1. Ba2Au4Ga3Sn (space group P-4m2): DFT-r2SCAN convex hull distance ΔE_hull 3 meV atom⁻¹, atomization energy per atom 3.58 eV per atom, density of states at the Fermi energy 0.56 per eV per atom, bare linear specific-heat coefficient γb 13.3 mJ/(mol K²), calculated density 9.75 g/cm^3, spin-orbit-corrected formation energy per atom -0.639 eV per atom
2. Cs3RbMn2Br9 (space group P-3m1): r2SCAN+U+rVV10 convex hull distance ΔE_hull 55 meV atom⁻¹, density of states at the Fermi energy 0.17 per eV per atom, bare linear specific-heat coefficient γb 5.9 mJ/(mol K²), calculated density 4.06 g/cm^3
3. amorphous W77Zr13B10: DFT-r2SCAN (remark: a learned potential made the glass) vibrational entropy at 300 K 4.20 k_B per atom, zero point energy EZP 33.0 meV atom⁻¹
4. cubic Ni3S4 (space group Fd-3m): DFT-r2SCAN convex hull distance ΔE_hull 0.0 meV atom⁻¹, atomization energy per atom 4.17 eV per atom, density of states at the Fermi energy 0.41 per eV per atom, bare linear specific-heat coefficient γb 6.72 mJ/(mol K²), calculated density 4.84 g/cm^3 [expt.: density 4.828 g/cm³ (polydymite, calculated from cell constant and ideal composition, X-ray cell)]